Calculated properties

At the r2SCAN+rVV10 level, orthorhombic SrYAuTe3 [No. 63] shows a hole mass (along a) of 0.18 m_e, a hole mass (along c) of 0.78 m_e and a hole mass (along b) of 1.2 m_e.
At the r2SCAN+rVV10 level, HfTe3 [P21/m] shows a net moment of 0.00 μB/atom.
At the r2SCAN+SOC level, tetragonal Mg3Au2In [No. 123] shows a density of states within about 0.2 eV of the Fermi level of 0.255 states/eV per atom.
According to PBEsol, cubic MnCo2Pb [No. 225] (uniaxial strain ε = -0.75% along [001]) has a density of 11.69 g/cm³, a mean distance to the nearest neighbour of 2.598 Å, a shortest distance from Co to its first shell of neighbours of 2.598 Å, a longest distance from Co to its first shell of neighbours of 2.598 Å and a mean transverse strain of 0.298 %.
At the r2SCAN level, La vacancy in hexagonal La2O3 [P-3m1] (remark: the host may rearrange around v_La(-1)) shows a metastable transition level above valence band (-1/-2) of 1.03 eV.
At the r2SCAN level, cubic Li2RhGa [No. 216] shows a permittivity at 633 nm (ε1) of -11 and a permittivity at 633 nm (ε2) of 14.
According to HSE06, Na2TaNbO4 [P-6m2] has a calculated band gap of 2.17 eV.
At the PBEsol level, trigonal Ge3C [No. 156] shows a lowest optical phonon at the zone centre (negative if imaginary) of 64.31 cm⁻¹, a resistivity from phonons at 300 K (in the basal plane) of 37.42 μΩ cm, a resistivity from phonons at 300 K (along c) of 88.68 μΩ cm, an electron-phonon coupling constant λ of 0.507 and an electrons' mean free path at 300 K of 5.972 nm.
According to r2SCAN, rhombohedral Al4BNAs4 [No. 160] has an energy of formation of -0.38 eV/atom.
According to r2SCAN+rVV10, C24H24I2S2Si2 [P-1] has an energy of formation of -0.04 eV/atom.
According to HSE06, rhombohedral TiNb2Ru4Al [No. 166] (R-3m ordered phase, 100% dissimilar pairs) has a density of states within about 0.4 eV of the Fermi level of 0.288 states/eV per atom.
According to r2SCAN, cubic Ag4(SO4)Te [No. 198] has a largest shear thickness coupling k2 of 0.1 %, a largest clamped film e31f of 0.05 C/m² and a largest harvesting figure of 0 GPa.
At the PBEsol level, Ga5Al3N7P [P3m1] shows a lowest optical phonon at the zone centre (negative if imaginary) of 52.04 cm⁻¹.
At the HSE06 level, Ca2MgCo2 [Immm] (remark: doubtful: the run may have ended in a false, metastable or unconverged electronic or spin state) shows a lowest optical phonon at the zone centre (negative if imaginary) of -356.8 cm⁻¹.
According to r2SCAN, rhombohedral Ba2Pd6GaB [No. 166] has a bulk modulus of 94 GPa.
According to r2SCAN, orthorhombic CrUS3 [No. 62] has a sizes of spin moments (with spin-orbit coupling, Cr) of 3.12 μB, a sizes of spin moments (with spin-orbit coupling, U) of 2.14 μB and a net spin moment (with spin-orbit coupling) of 5.87 μB per formula unit.